Calculated properties

formula	symmetry	case	theory	remark	result
hexagonal GdCuAl	No. 189	-	r2SCAN meta-GGA	-	CIE 1976 lightness 79; CIELAB a* (+ red, − green) 0.00; CIE 1976 b* coordinate 3; colour coordinate C* (CIELAB) 3
SnGe2As4	P-42m	-	r2SCAN+rVV10 shifted to the HSE06 gap	-	calculated offset of the absorption onset above the band gap 0.60 eV; absorption threshold for vertical transitions at α = 10 μm⁻¹ 1.61 eV; optical absorption coefficient for vertical transitions at a wavelength of 589 nm 30 per μm; ideal solar conversion efficiency of a 0.5 micron thick PV cell without phonon-assisted absorption 10.6 %
monoclinic TlAg₂CrF₈	No. 10	-	r2SCAN+U	-	energy separation to the next valence band of the same spin 0.01 eV
Pt3ZrS5Te3	P3m1	-	rVV10	-	C33 38.93 GPa; C44 20.53 GPa; Poisson's ratio ν_H in the Hill approximation 0.252
orthorhombic erbium chromite	-	-	r2SCAN+U	-	m_e*[100] 1.3 m0; effective electron mass in the c direction 1.3 m0; b-axis electron effective mass 1.6 m0
hexagonal TiVAl	No. 194	-	r2SCAN meta-GGA	-	plasma frequency 0.84 eV; root-mean-square Fermi velocity 1.05 ×10⁵ m/s; interconnect figure of merit ρλ 85.2 ×10⁻¹⁶ Ω m²; smallest intraband plasma frequency 0.83 eV; plasma frequency along the direction where it is highest 0.87 eV; resistivity × MFP along the best axis 79.3 ×10⁻¹⁶ Ω m²
tetragonal CaN₂ (calcium diazenide)	No. 139	(001) surface, top layer N, then Ca	r2SCAN meta-GGA	-	N surface-atom displacement along the outward normal, referenced to the slab center -0.01 Å
rhombohedral Y₂GeTe	No. 160	-	HSE06 hybrid DFT	-	calculated band gap 0.00 eV
monoclinic Ag₄HgGe₂S₇	No. 9	Ge-on-Hg antisite	r2SCAN with HSE06 band edges	further charges may be stable	(2+/0) transition level above the valence band 0.68 eV; (2+/0) transition level below the conduction band 0.95 eV
monoclinic Sc₂V₄Zn₃N₃	No. 15	-	r2SCAN meta-GGA	-	Sc 3d partial density of states at the Fermi level per eV per Sc atom 0.54; V 3d partial density of states at the Fermi level per eV per V atom 1.07; Zn 3d partial density of states at the Fermi level per eV per Zn atom 0.015; N 2p partial density of states at the Fermi level per eV per N atom 0.069
tetragonal Fe₂TeO₆ (iron tellurate)	No. 136	at T = 600 K	r2SCAN+U	-	median mean free path Λ of thermal energy carriers 26 nm; median v_g (heat carriers) 3.9 km/s; κ-weighted median phonon relaxation time 5.4 ps
YIr2P	I41/amd	-	r2SCAN meta-GGA	-	elongation of the Wulff polyhedron 1.12; Wulff shape flatness 1; average surface energy of the equilibrium crystal shape 1.49 J m-2; formation energy ΔE_f for a 5 nm crystallite -0.892 eV atom⁻¹; sphericity (Wulff construction) 0.93
orthorhombic Nb₄Mo₃Pt	No. 47	(001) plane strained biaxially by +1.5%	GAM	-	density of electronic states g(E) within roughly 0.2 eV on either side of the Fermi level 0.777 states/eV per atom; strain energy E_s 7.528 meV atom⁻¹; mean in-plane stress σ_∥ (positive = tensile) 5.186 GPa
monoclinic Cs₂Nd₂PaSe₆	No. 12	-	r2SCAN+rVV10	-	a-axis hole effective mass 41 m0
C14H20O3S	C2	-	HSE06 hybrid DFT	-	calculated band gap 5.08 eV
tetragonal Sr₁₂Ca₃Mg	No. 123	-	r2SCAN meta-GGA	-	hull distance 43 meV atom⁻¹; energy of cohesion 1.82 eV atom⁻¹; mass density 2.42 g/cm3